Calculated properties

Q: What does r2SCAN give for YScNi2B2C2 (P4mm)?
A: The nickel electric field gradient (V_zz) is 4.10 ×10²¹ V/m², the EFG asymmetry (Ni) is 0.06, the magnitude of the Ni quadrupole coupling constant is 16.1 MHz and the highest ν_NQR(Ni) is 8.04 MHz.

Task: estimate the r2SCAN result for Nb4BSe5 (C2/m).
Answer: boron electric field gradient (V_zz) -0.41 ×10²¹ V/m², EFG asymmetry (B) 0.33, magnitude of the B quadrupole coupling constant 0.402 MHz and highest ν_NQR(B) 0.205 MHz

Task: estimate the r2SCAN result for NbNi2Zn2 (Cmmm).
Answer: niobium electric field gradient (V_zz) -3.14 ×10²¹ V/m², EFG asymmetry (Nb) 0.38, magnitude of the Nb quadrupole coupling constant 24.3 MHz, highest ν_NQR(Nb) 4.00 MHz, nickel electric field gradient (V_zz) 0.56 ×10²¹ V/m² and EFG asymmetry (Ni) 0.55

Task: estimate the r2SCAN result for Sr6In2N (Fm-3m).
Answer: strontium electric field gradient (V_zz) -5.39 ×10²¹ V/m², EFG asymmetry (Sr) 0.00, magnitude of the Sr quadrupole coupling constant 39.8 MHz, highest ν_NQR(Sr) 6.63 MHz, indium electric field gradient (V_zz) 0.00 ×10²¹ V/m² and nitrogen electric field gradient (V_zz) 0.00 ×10²¹ V/m²

Task: estimate the r2SCAN result for NaSn2(AsO4)3 (R-3c).
Answer: sodium electric field gradient (V_zz) -0.91 ×10²¹ V/m², EFG asymmetry (Na) 0.00, magnitude of the Na quadrupole coupling constant 2.30 MHz, highest ν_NQR(Na) 1.15 MHz, tin electric field gradient (V_zz) 0.076 ×10²¹ V/m² and EFG asymmetry (Sn) 0.00

Q: What does r2SCAN give for Fe4Ni15Ru (P4/mmm)?
A: The ruthenium electric field gradient (V_zz) is 0.47 ×10²¹ V/m², the EFG asymmetry (Ru) is 0.00, the magnitude of the Ru quadrupole coupling constant is 5.24 MHz and the highest ν_NQR(Ru) is 1.57 MHz.

Q: What does r2SCAN+rVV10 give for RbAgNb4P2S20 (P1)?
A: The rubidium electric field gradient (V_zz) is -2.49 ×10²¹ V/m², the EFG asymmetry (Rb) is 0.22, the magnitude of the Rb quadrupole coupling constant is 8.05 MHz, the highest ν_NQR(Rb) is 4.06 MHz, the silver electric field gradient (V_zz) is -16.8 ×10²¹ V/m² and the EFG asymmetry (Ag) is 0.45.

Task: estimate the r2SCAN result for Y4PtAsSe2 (P2/m).
Answer: arsenic electric field gradient (V_zz) -1.22 ×10²¹ V/m², EFG asymmetry (As) 0.91, magnitude of the As quadrupole coupling constant 9.19 MHz and highest ν_NQR(As) 5.18 MHz

Q: What does r2SCAN+rVV10 give for SbPOF8 (P2_1/c)?
A: The oxygen electric field gradient (V_zz) is 12.5 ×10²¹ V/m², the EFG asymmetry (O) is 0.05, the magnitude of the O quadrupole coupling constant is 7.75 MHz and the highest ν_NQR(O) is 2.32 MHz.

Q: What does r2SCAN+rVV10 give for K2Li2CeSe4 (C2/m)?
A: The potassium electric field gradient (V_zz) is -0.48 ×10²¹ V/m², the EFG asymmetry (K) is 0.23, the magnitude of the K quadrupole coupling constant is 0.700 MHz, the highest ν_NQR(K) is 0.353 MHz, the lithium electric field gradient (V_zz) is -0.034 ×10²¹ V/m² and the EFG asymmetry (Li) is 0.53.

Task: estimate the r2SCAN result for ZrFe2SiC (Cmcm).
Answer: silicon electric field gradient (V_zz) 2.27 ×10²¹ V/m², EFG asymmetry (Si) 0.39, carbon electric field gradient (V_zz) -2.20 ×10²¹ V/m² and EFG asymmetry (C) 0.41

Q: What does r2SCAN+rVV10 give for LiAg3TiSe4 (P-43m)?
A: The lithium electric field gradient (V_zz) is 0.00 ×10²¹ V/m², the silver electric field gradient (V_zz) is -3.43 ×10²¹ V/m², the EFG asymmetry (Ag) is 0.00, the titanium electric field gradient (V_zz) is 0.00 ×10²¹ V/m², the selenium electric field gradient (V_zz) is -3.32 ×10²¹ V/m² and the EFG asymmetry (Se) is 0.00.

Q: What does r2SCAN+rVV10 give for KLiZrSe3 (P2_1/m)?
A: The potassium electric field gradient (V_zz) is -0.83 ×10²¹ V/m², the EFG asymmetry (K) is 0.24, the magnitude of the K quadrupole coupling constant is 1.21 MHz, the highest ν_NQR(K) is 0.612 MHz, the lithium electric field gradient (V_zz) is 0.028 ×10²¹ V/m² and the EFG asymmetry (Li) is 0.02.

Task: estimate the r2SCAN result for Y2CoSe (Cmcm).
Answer: cobalt electric field gradient (V_zz) 2.75 ×10²¹ V/m², EFG asymmetry (Co) 0.67, magnitude of the Co quadrupole coupling constant 28.0 MHz, highest ν_NQR(Co) 5.70 MHz, selenium electric field gradient (V_zz) 1.15 ×10²¹ V/m² and EFG asymmetry (Se) 0.51

Task: estimate the r2SCAN+rVV10 result for Sr4RhCuZn2 (P-6m2).
Answer: rhodium electric field gradient (V_zz) 3.96 ×10²¹ V/m², EFG asymmetry (Rh) 0.00, copper electric field gradient (V_zz) 3.57 ×10²¹ V/m², EFG asymmetry (Cu) 0.00, magnitude of the Cu quadrupole coupling constant 19.0 MHz and highest ν_NQR(Cu) 9.48 MHz

Q: What does r2SCAN give for CaMg2Ga (Cmcm)?
A: The calcium electric field gradient (V_zz) is 2.17 ×10²¹ V/m², the EFG asymmetry (Ca) is 0.82, the magnitude of the Ca quadrupole coupling constant is 2.15 MHz, the highest ν_NQR(Ca) is 0.427 MHz, the magnesium electric field gradient (V_zz) is 0.41 ×10²¹ V/m² and the EFG asymmetry (Mg) is 0.80.

Task: estimate the r2SCAN+rVV10 result for Ag4PbCl6 (Cm).
Answer: lead electric field gradient (V_zz) 3.48 ×10²¹ V/m² and EFG asymmetry (Pb) 0.40

Q: What does r2SCAN give for La6CoRu2 (P2_1/c)?
A: The cobalt electric field gradient (V_zz) is -6.41 ×10²¹ V/m², the EFG asymmetry (Co) is 0.87, the magnitude of the Co quadrupole coupling constant is 65.1 MHz, the highest ν_NQR(Co) is 12.8 MHz, the ruthenium electric field gradient (V_zz) is -9.08 ×10²¹ V/m² and the EFG asymmetry (Ru) is 0.07.

Task: estimate the r2SCAN result for Ba2PaO3N (Immm).
Answer: nitrogen electric field gradient (V_zz) -2.83 ×10²¹ V/m², EFG asymmetry (N) 0.28, magnitude of the N quadrupole coupling constant 1.40 MHz and highest ν_NQR(N) 1.15 MHz

Q: What does r2SCAN give for Ag5SbS4 (Cmc21)?
A: The antimony electric field gradient (V_zz) is -25.6 ×10²¹ V/m², the EFG asymmetry (Sb) is 0.11, the magnitude of the Sb quadrupole coupling constant is 337 MHz and the highest ν_NQR(Sb) is 101 MHz.

Q: What does r2SCAN give for Co4NiRh (P-1)?
A: The nickel electric field gradient (V_zz) is 1.88 ×10²¹ V/m², the EFG asymmetry (Ni) is 0.31, the magnitude of the Ni quadrupole coupling constant is 7.37 MHz, the highest ν_NQR(Ni) is 3.74 MHz, the rhodium electric field gradient (V_zz) is 1.13 ×10²¹ V/m² and the EFG asymmetry (Rh) is 0.88.

Task: estimate the r2SCAN result for Hf2CoP (P2_1/m).
Answer: cobalt electric field gradient (V_zz) -2.36 ×10²¹ V/m², EFG asymmetry (Co) 0.66, magnitude of the Co quadrupole coupling constant 24.0 MHz, highest ν_NQR(Co) 4.91 MHz, phosphorus electric field gradient (V_zz) 0.54 ×10²¹ V/m² and EFG asymmetry (P) 0.08

Q: What does r2SCAN give for MgNb3Ru4 (I4/mmm)?
A: The magnesium electric field gradient (V_zz) is 0.01 ×10²¹ V/m², the ruthenium electric field gradient (V_zz) is 0.63 ×10²¹ V/m², the EFG asymmetry (Ru) is 0.42, the magnitude of the Ru quadrupole coupling constant is 6.97 MHz and the highest ν_NQR(Ru) is 2.02 MHz.

Q: What does r2SCAN give for FrIF2 (R-3m)?
A: The francium electric field gradient (V_zz) is 25.2 ×10²¹ V/m², the EFG asymmetry (Fr) is 0.00, the iodine electric field gradient (V_zz) is 203 ×10²¹ V/m², the EFG asymmetry (I) is 0.00, the magnitude of the I quadrupole coupling constant is 3385 MHz and the highest ν_NQR(I) is 1015 MHz.